Simulation summary

When rhombohedral Bi1 Mn4 Se8 (space group R-3m) is calculated with r2SCAN+rVV10, the resistivity times mean free path along worst axis is 62.6 ×10⁻¹⁶ Ω m² and the spin polarisation of current is 100 %. We ran r2SCAN with HSE06 band edges on the v$_{\mathrm{N}}$ defect in tetragonal Mg2 N2 Zn1 (space group I4/mmm) (in equilibrium with the phases into which the crystal would decompose) (remark: further charges may be stable) and found that its formation energy with Fermi level in mid gap is 0.54 eV. We ran HSE06 on B$_{\mathrm{C}}$–v$_{\mathrm{C}}$ in 4H-SiC and found that its binding energy (positive if they attract) (Fermi level at the valence band's top) is 0.47 eV, its binding energy (positive if they attract) (Fermi level at mid-gap) is 1.16 eV, its binding energy (positive if they attract) (Fermi level at the conduction band's bottom) is -0.17 eV and its binding energy (positive if they attract) (between neutral defects) is 2.03 eV. We ran r2SCAN on Pd3Pt3B2 (space group Cmcm) and found that its formation energy is -0.24 eV/atom. We ran r2SCAN on monoclinic Al1 Hf1 O6 V1 (space group Cm) and found that its volume is 10.8 Å³/atom. When tetragonal Cu2 O3 Zr1 (space group I4/mmm) is calculated with r2SCAN, the formation energy is -1.85 eV/atom. When cubic Cu1 Ni3 S4 (space group P-43m) is calculated with LDA, the volume is 14.7 Å³/atom. We ran r2SCAN on the (101) surface plane of scheelite-type SrZnF$_{4}$ (F termination above Zn, from the bulk band edges) and found that its surface electron affinity is 2.80 eV.